With PBEsol, we obtain for Al4Ga2O9 (#165) a conventional cell volume of 268.2 Å³ and a number of atoms in the cell of 30.
Calculations on PdNiBaP2 (#129) with r2SCAN yield a conventional cell volume (Z = 2) of 197.0 Å³.
With r2SCAN, we obtain for Pd2Dy2Ge3 (#63) a conventional cell volume of 531.7 Å³ and a number of formula units Z of 4.
Calculations on V2Se5 (#65) with PET-OMat-S (machine-learned potential) yield a conventional cell volume of 363.9 Å³, a number of atoms in the cell of 14 and a volume per atom of 25.99 Å³.
Calculations on LiCsS (#129) with r2SCAN+rVV10 yield a conventional cell volume of 152.2 Å³ and a number of atoms in the cell of 6.
Calculations on Ba3WO6 (Fm-3m) with PET-MAD-S 1.6 (machine-learned potential) yield a conventional cell volume (Z = 4) of 693.1 Å³.
With vdW-DF-C09, we obtain for Al3RuTi2 (#156) a conventional cell volume of 95.11 Å³, a number of atoms in the cell of 6 and a volume per atom of 15.85 Å³.
With PBEsol, we obtain for Ga5PAs4 (#119) a conventional cell volume of 442.4 Å³ and a number of formula units Z of 2.
With vdW-DF, we obtain for PdV (#51) a conventional cell volume (4 atoms) of 59.21 Å³.
Calculations on Co (cobalt) (#225) with r2SCAN yield a conventional cell volume of 43.45 Å³, a number of atoms in the cell of 4 and a volume per atom of 10.86 Å³.
Calculations on ZnNaKTe2 (#119) with r2SCAN yield a conventional cell volume (Z = 2) of 315.3 Å³.
Calculations on Zn2Al2O5 (Pmc21) with r2SCAN yield a conventional cell volume of 362.5 Å³ and a number of atoms in the cell of 36.
With rVV10, we obtain for Pt3VS8 (#12) a conventional cell volume (24 atoms) of 456.2 Å³ and a volume per atom of 19.01 Å³.
With HSE06, we obtain for Tl8SeS7O24F8 (#8) a conventional cell volume (96 atoms) of 1702 Å³.
With CHGNet 0.3.0 (machine-learned potential), we obtain for InTaO3 (R32) a conventional cell volume (hexagonal axes) of 455.3 Å³, a number of atoms in the cell of 30 and a volume per atom of 15.18 Å³.
Calculations on Fe2MnF8 (#65) with HSE06 yield a conventional cell volume (44 atoms) of 600.2 Å³ and a volume per atom of 13.64 Å³.
With PET-OMAD-S (machine-learned potential), we obtain for In2Sr (#191) a conventional cell volume (Z = 1) of 86.75 Å³.
With r2SCAN, we obtain for ScIn3 (I4/mmm) a conventional cell volume (Z = 2) of 183.7 Å³ and a volume per atom of 22.96 Å³.
Calculations on Cu5O4F (P1) with HSE06 yield a conventional cell volume (Z = 2) of 223.4 Å³.
With PET-OMat-S+D3(BJ) (machine-learned potential), we obtain for BiSbTe3 (#160) a conventional cell volume (hexagonal axes) of 493.3 Å³ and a number of formula units Z of 3.
With r2SCAN, we obtain for Sn2Hg3Cs2 (#215) a conventional cell volume of 590.2 Å³ and a number of atoms in the cell of 14.
Calculations on Fe4ScP2 (#136) with r2SCAN yield a conventional cell volume (Z = 2) of 182.8 Å³.
With SevenNet-0 (machine-learned potential), we obtain for BiZrY (#139) a conventional cell volume of 324.1 Å³, a number of atoms in the cell of 12 and a volume per atom of 27.01 Å³.
With PBEsol, we obtain for PbSnHgSe3 (P21/m) a conventional cell volume (Z = 2) of 336.4 Å³.
With r2SCAN, we obtain for SrGa2N2 (R-3m) a conventional cell volume (hexagonal axes) of 215.5 Å³ and a number of atoms in the cell of 15.
With LDA, we obtain for AlSb (aluminum antimonide) (#136) a conventional cell volume (Z = 4) of 242.9 Å³.
Calculations on SnSi7 (Amm2) with PET-MAD-S 1.6 (machine-learned potential) yield a conventional cell volume of 349.1 Å³, a number of formula units Z of 2 and a volume per atom of 21.82 Å³.
With PBE, we obtain for Ge2SiN4 (#9) a conventional cell volume (Z = 4) of 310.2 Å³.
With r2SCAN, we obtain for GaInB2P4 (#38) a conventional cell volume of 268.6 Å³ and a number of atoms in the cell of 16.
Calculations on Ba2HfO4 (I4/mmm) with r2SCAN0 yield a conventional cell volume (Z = 2) of 231.4 Å³.
Calculations on InLiLaNaCl6 (#146) with PET-OMAD-S (machine-learned potential) yield a conventional cell volume (hexagonal axes) of 818.0 Å³ and a number of atoms in the cell of 30.
Calculations on PtLaSi2 (#71) with r2SCAN yield a conventional cell volume (32 atoms) of 627.8 Å³.